{"compound": "niobium trisulfide-I", "space_group": "P-1", "system": "electrons as charge carriers", "method": "r²SCAN + spin-orbit coupling", "remark": "The undoped crystal's own electrons and holes change the coefficient by 10 μV/K or more up to 10¹⁹ per cm³ at 600 K and up to 10²⁰ at 900 K, and the second set's often at heavier doping and lower temperature too. Those values hang on the gap, and on giving electrons and holes the same relaxation time. r2SCAN usually makes a gap too narrow. HSE06 gives these bands a gap of 1.09 eV", "Seebeck coefficient α for a doping density of 1e+18/cm³ at room temperature [μV K⁻¹]": -508, "Seebeck coefficient α for a doping density of 1e+19/cm³ at room temperature [μV K⁻¹]": -312, "Seebeck coefficient α for a doping density of 1e+20/cm³ at room temperature [μV K⁻¹]": -138, "Seebeck coefficient α for a doping density of 1e+21/cm³ at room temperature [μV K⁻¹]": -42}
{"compound": "hexagonal Ca3Sr3As4P2", "space_group": "P-62m", "system": "electrons as charge carriers", "method": "HSE06 + spin-orbit coupling", "Seebeck coefficient α for a doping density of 1e+18/cm³ at room temperature [μV K⁻¹]": -416, "Seebeck coefficient α for a doping density of 1e+19/cm³ at room temperature [μV K⁻¹]": -228, "Seebeck coefficient α for a doping density of 1e+20/cm³ at room temperature [μV K⁻¹]": -89, "Seebeck coefficient α for a doping density of 1e+21/cm³ at room temperature [μV K⁻¹]": -37}